1. Cu1 N36 Ti35 (P4/mmm), neutral vacancy on the N sublattice (V_N): DFT-r2SCAN ΔM_tot per vacancy 0.00 Bohr magnetons
2. Ti2VGa (Cmcm), (001) surface: DFT-PBEsol surface energy 2.23 J/m^2
3. Bi2 Mg1 S4 (R-3m): r²SCAN+rVV10 electric field gradient Vzz at Mg 0.32 ×10²¹ V/m², η of the EFG at Mg 0.00, magnitude of CQ(Mg) 1.55 MHz, position of the highest-frequency peak in the magnesium NQR spectrum 0.466 MHz, electric field gradient Vzz at Bi 2.07 ×10²¹ V/m², η of the EFG at Bi 0.00
4. Ag1 Ba1 S1 Te2 Y1 (Cmcm): r²SCAN+rVV10 one-dimensional r.m.s. amplitude of vibration of silver atoms at 0 K 0.047 Å, one-dimensional r.m.s. amplitude of vibration of barium atoms at 0 K 0.041 Å, one-dimensional r.m.s. amplitude of vibration of yttrium atoms at 0 K 0.042 Å, one-dimensional r.m.s. amplitude of vibration of tellurium atoms at 0 K 0.039 Å, one-dimensional r.m.s. amplitude of vibration of sulfur atoms at 0 K 0.054 Å
5. Al3 Ru1 Ti2 (P6_3/mmc): DFT-r2SCAN formation energy -0.55 eV atom⁻¹
6. Cu1 S3 Sc1 Sn1 (Pnma): DFT-HSE06 calculated band gap 2.38 eV
7. Ba2Nb2O7 (Cmc21), Ba vacancy, site 4a at 0 0.05 0, in the growth that favours it most: r²SCAN with HSE06 band edges formation energy at the VBM for charge state +2 1.42 eV, formation energy at the VBM for charge state +1 2.07 eV, formation energy at the VBM for charge state 0 3.15 eV, formation energy at the VBM for charge state -2 5.59 eV
8. Ba3 Pd4 Sr1 Te4 (C2), (010) in-plane biaxial strain of +1.5%: MACE-MPA-0 (machine-learned potential) E(ε) − E(0) 3.039 meV per atom, mean in-plane stress σ∥ (positive = tensile) 1.053 GPa
9. kyanite-type Al2GeO5 (100) (P-1), terminated by O (out of AlO2) over AlO (out of AlO2) and O: DFT-r2SCAN displacement of surface oxygen atoms away from the middle of the slab -0.01 Å
10. Ag1 La2 Pt2 (P4/mbm): DFT-r2SCAN La 5d orbital occupancy per atom 2.1, occupied La 5d band center relative to the Fermi level -2.88 eV, La 4f orbital occupancy per atom 0.2, occupied La 4f band center relative to the Fermi level -2.63 eV, Pt 5d orbital occupancy per atom 9.0, occupied Pt 5d band center relative to the Fermi level -3.31 eV
11. KTeOF3 (P21): DFT-HSE06 calculated band gap 5.92 eV
12. In5 S7 Tl1 (P2_1/m): r²SCAN shifted to the HSE06 gap refractive index n (λ → ∞) 2.76, optical permittivity ε_opt 7.63, RI at 589 nm 3.05, birefringence Δn at long wavelengths 0.055, optical birefringence at 589 nm 0.101, direct-transition absorption onset at α = 1 × 10⁴ cm⁻¹ 1.90 eV
13. Fe1 Ir2 (Cmcm): DFT-r2SCAN G 143 GPa, Young modulus 366 GPa, Poisson's ratio ν 0.28, theoretical density 17.9 g cm⁻³, incompressibility K 282 GPa, universal elastic anisotropy index 0.55
14. Mg2 N4 Si1 Sn1 (I-42m): DFT-r2SCAN vibrational frequency with the highest IR intensity 732 cm⁻¹, infrared intensity IIR of the strongest IR-active phonon 2775 km/mol, sum of IR intensities 7670 km/mol, highest polar longitudinal optical phonon frequency 864 cm⁻¹
15. F6 K1 Li1 Tc1 (P-31c): DFT-r2SCAN ΔE_hull 17 meV per atom, cohesion energy 4.39 eV atom⁻¹, theoretical density 3.10 g cm⁻³
16. B1 In2 O12 P3 (P6_3/m): DFT-r2SCAN average electron effective mass 0.58 mₑ
17. Ag1 Au1 In1 (P4/nmm): sX-LDA calculated band gap 0.00 eV
18. La4 N2 S3 (Pnnm), valence-band holes: HSE06 + spin-orbit coupling thermopower at 600 K for a doping level of 1e+18 cm⁻³ 634 uV/K, thermopower at 600 K for a doping level of 1e+19 cm⁻³ 436 uV/K, thermopower at 600 K for a doping level of 1e+20 cm⁻³ 239 uV/K, thermopower at 600 K for a doping level of 1e+21 cm⁻³ 77 uV/K
19. Sn3AsTe2 (P-3m1): r²SCAN+rVV10 mean atomic volume 28.6 Å³/atom
20. P3 Sb1 Se2 Y6 (C2/m): DFT-r2SCAN L* value 59, a* value 0.00, CIELAB b* -6, CIELAB chroma 6
21. C32H16O6 (P21/c): r²SCAN+D3(BJ) (remark: doubtful: two programs disagree under rVV10) lattice parameter b 7.140 Å
22. C12H36Cl3CrO6S6 (R-3): r²SCAN+rVV10 300 K effective density of valence-band states NV 7.5e+20 cm⁻³, splitting between the top valence band and the next same-spin band 0.15 eV, energy separation between the spin-up and spin-down valence-band maxima 0.17 eV
23. MgSb2O4 (P42/mbc), Ni on Mg's site: DFT-HSE06 (+/0) defect level above the top of the valence band 0.18 eV, donor ionization energy (+/0) 3.24 eV
24. SrYMg2 (P4/mmm): DFT-r2SCAN Y magnetic moment 0.14 Bohr magnetons
25. Ag3PO4 (C2/c): HSE06 + spin-orbit coupling σ/τ at zero doping and T = 900 K 0.00014 ×10¹⁸ per Ω m s
26. C9 Cs1 Ga1 Te2 (001) (C2/m): r²SCAN+rVV10 surface energy 0.13 J/m^2
27. fcc Cu(100)/NaCl-type NaI(100): r²SCAN+rVV10 (remark: this method failed a lab check: work of separation) work of separation per unit area 0.541 J/m^2
28. Cd1 Pd4 Sc3 (R-3m): DFT-r2SCAN Im ε_inter at ħω = 3 eV 6.8, Im ε_inter at ħω = 5 eV 12
29. neptunium antimonide (NpSb) (P4/mmm), Mössbauer hyperfine parameters of 237Np: r²SCAN+rVV10 neptunium isomer shift referenced to NpAl2 15 mm/s
30. full-Heusler Co2FeAl(110)/cubic LaCd(110): r²SCAN+rVV10 work of separation per unit area 2.80 J/m^2, shortest film–substrate distance 2.66 Å, contact potential difference (CPD) 1.50 eV
31. Ge1 Pd4 Si3 Sr2 (P-4m2): DFT-r2SCAN mean atomic volume 18.8 Å³/atom
32. F1 O3 Sc1 Te1 (Pnna): r²SCAN shifted to the HSE06 gap refractive index n (λ → ∞) 1.90, optical permittivity ε_opt 3.63, RI at 589 nm 1.95, birefringence Δn at long wavelengths 0.080, optical birefringence at 589 nm 0.088, Abbe number 30